Compound; Symmetry; Method; Result
HfFe4Ir; F-43m; DFT-r2SCAN; "hafnium 5d density of states at the Fermi energy per eV per hafnium atom 0.64; iron 3d density of states at the Fermi energy per eV per iron atom 0.56; iridium 5d density of states at the Fermi energy per eV per iridium atom 0.70"
Sc6PtAs2S3; C2/m; DFT-r2SCAN; "scandium 3d density of states at the Fermi energy per eV per scandium atom 0.83; platinum 5d density of states at the Fermi energy per eV per platinum atom 0.13; arsenic 4s density of states at the Fermi energy per eV per arsenic atom 0.003; arsenic 4p density of states at the Fermi energy per eV per arsenic atom 0.075; sulfur 3p density of states at the Fermi energy per eV per sulfur atom 0.061"
cubic Y3CBi; Pm-3m; DFT-r2SCAN; "yttrium 4d density of states at the Fermi energy per eV per yttrium atom 0.82; carbon 2p density of states at the Fermi energy per eV per carbon atom 0.12; bismuth 6s density of states at the Fermi energy per eV per bismuth atom 0.046; bismuth 6p density of states at the Fermi energy per eV per bismuth atom 0.080"
tetragonal CePd2Ga2; P4/nmm; DFT-r2SCAN; "cerium 5d density of states at the Fermi energy per eV per cerium atom 0.92; cerium 4f density of states at the Fermi energy per eV per cerium atom 0.64; palladium 4d density of states at the Fermi energy per eV per palladium atom 0.26; gallium 4s density of states at the Fermi energy per eV per gallium atom 0.050; gallium 4p density of states at the Fermi energy per eV per gallium atom 0.64"
rhombohedral Mg4Pd5Sb4; R3m; DFT-r2SCAN; "palladium 4d density of states at the Fermi energy per eV per palladium atom 0.26; antimony 5s density of states at the Fermi energy per eV per antimony atom 0.044; antimony 5p density of states at the Fermi energy per eV per antimony atom 0.64"
tetragonal RaSr3Pd2O4F4; P4mm; DFT-r2SCAN; "radium 6d density of states at the Fermi energy per eV per radium atom 0.015; strontium 4d density of states at the Fermi energy per eV per strontium atom 0.024; palladium 4d density of states at the Fermi energy per eV per palladium atom 0.80; oxygen 2p density of states at the Fermi energy per eV per oxygen atom 0.34; fluorine 2p density of states at the Fermi energy per eV per fluorine atom 0.003"
tetragonal Ca2ScPt4Ge3; P-4m2; DFT-r2SCAN; "calcium 3d density of states at the Fermi energy per eV per calcium atom 0.33; scandium 3d density of states at the Fermi energy per eV per scandium atom 0.64; platinum 5d density of states at the Fermi energy per eV per platinum atom 0.47; germanium 4s density of states at the Fermi energy per eV per germanium atom 0.038; germanium 4p density of states at the Fermi energy per eV per germanium atom 0.51"
triclinic RbK6NaO; P1; DFT-r2SCAN; oxygen 2p density of states at the Fermi energy per eV per oxygen atom 0.11
cubic ScRuRhGe; F-43m; DFT-r2SCAN; "scandium 3d density of states at the Fermi energy per eV per scandium atom 0.047; ruthenium 4d density of states at the Fermi energy per eV per ruthenium atom 0.20; rhodium 4d density of states at the Fermi energy per eV per rhodium atom 0.13; germanium 4s density of states at the Fermi energy per eV per germanium atom 0.001; germanium 4p density of states at the Fermi energy per eV per germanium atom 0.028"
Ni2Pt3Cu3; Immm; DFT-r2SCAN; "nickel 3d density of states at the Fermi energy per eV per nickel atom 1.36; platinum 5d density of states at the Fermi energy per eV per platinum atom 0.53; copper 3d density of states at the Fermi energy per eV per copper atom 0.22"
orthorhombic K2AgCuCl5; Cmc2_1; r²SCAN+U+rVV10; "silver 4d density of states at the Fermi energy per eV per silver atom 1.05; copper 3d density of states at the Fermi energy per eV per copper atom 0.73; chlorine 3p density of states at the Fermi energy per eV per chlorine atom 0.35"
cubic BaSrBi; F-43m; r²SCAN+rVV10; "barium 5d density of states at the Fermi energy per eV per barium atom 0.71; strontium 4d density of states at the Fermi energy per eV per strontium atom 0.61; bismuth 6s density of states at the Fermi energy per eV per bismuth atom 0.034; bismuth 6p density of states at the Fermi energy per eV per bismuth atom 0.075"